{"compound": "monoclinic gallium sesquitelluride (Ga2Te3)", "space_group": "Cc", "method": "r²SCAN and r²SCAN+rVV10", "remark": "signs depend on the cell's orientation", "ionic contribution to the Pockels coefficient r33 [pm/V]": -3.45, "ionic contribution to the Pockels coefficient r21 [pm/V]": -0.49, "ionic contribution to the Pockels coefficient r62 [pm/V]": -0.29, "ionic contribution to the Pockels coefficient r23 [pm/V]": 0.84, "ionic contribution to the Pockels coefficient r42 [pm/V]": 0.48, "ionic contribution to the Pockels coefficient r11 [pm/V]": -0.33}
{"compound": "monoclinic Rb3PuO4", "space_group": "P2/c", "method": "r²SCAN+U", "calculated minimum direct energy gap [eV]": 1.49, "calculated band gap with SOC [eV]": 1.44}
{"compound": "trigonal KCu3S2", "space_group": "P-3m1", "method": "DD-r²SCANH with spin-orbit coupling", "minimum direct energy gap less the fundamental gap with the dielectric-dependent hybrid DD-r²SCANH [eV]": 0.34}
{"compound": "rhombohedral bismuth sulphide (Bi2S3)", "space_group": "R-3m", "method": "hybrid DFT (HSE06)", "high-frequency dielectric constant ε_∞": 11.2, "real part of the refractive index": 3.35, "n_max − n_min": 0.855, "normal-incidence reflectance below the band gap": 0.292, "electronic polarizability α_e [Å³ per formula unit]": 24.1, "experiment": "Bi2S3 (orthorhombic, Pnma): electronic permittivity = 10.9"}
{"compound": "B2 TiRe", "system": "isolated Y solute atom", "method": "DFT (r2SCAN)", "remark": "it replaces Re; with a chemical potential of -0.52 eV for the replaced atom", "dissolution energy from the elemental solute [eV]": 2.17}
{"compound": "Ag2SnTeSe2", "space_group": "Cmc21", "system": "Sb on Sn's site", "method": "r²SCAN+rVV10 with HSE06 band edges", "300 K emission peak width (FWHM) for capture of a CBM electron by the +1 charge state [eV]": 0.23}
{"compound": "tetragonal Ba2Ir2GeSi", "space_group": "P4mm", "method": "r²SCAN+rVV10", "energy of exfoliation [meV Å⁻²]": 39.1, "exfoliation energy [meV per atom]": 112, "monolayer DOS at E_F [per eV per atom]": 0.66, "vacuum level difference between the two sides of the monolayer [eV]": 0.03, "single-layer total magnetization [μB per formula unit]": 1.02}
{"compound": "amorphous O66.67Sn33.33", "system": "N incorporated on the O site", "method": "hybrid DFT (HSE06)", "remark": "this method failed its lab check; a learned potential made the glass", "site-to-site standard deviation of the ε(+1/0) transition level relative to the valence band maximum [eV]": 0.59, "site-to-site standard deviation of the ε(0/-1) transition level relative to the valence band maximum [eV]": 0.22, "site-to-site standard deviation of the ε(+1/-1) transition level relative to the valence band maximum [eV]": 0.35}
{"compound": "delafossite LaCuO2", "method": "r²SCANh", "calculated bandgap [eV]": 3.63}
{"compound": "C15 uranium dialuminide", "method": "DFT (r2SCAN)", "small-sphere absorption in water over the 400–700 nm range [μm²/μm³]": 12, "small-sphere absorption in water over the 700–1350 nm range [μm²/μm³]": 4.1}
{"compound": "monoclinic C5H7N3O2S", "space_group": "P2_1/c", "method": "r²SCAN+rVV10 shifted to the HSE06 gap", "long-wavelength index of refraction": 1.74, "high-frequency dielectric constant ε_∞": 3.04, "real refractive index (589 nm)": 1.78, "long-wavelength birefringence": 0.058, "Δn at 589 nm": 0.054, "V-number": 29}
{"compound": "tetragonal Sc2MoGa5", "space_group": "I4mm", "method": "MS-PBEl", "remark": "doubtful: it includes the strain energy of another functional's geometry", "enthalpy of formation [eV atom⁻¹]": -0.44}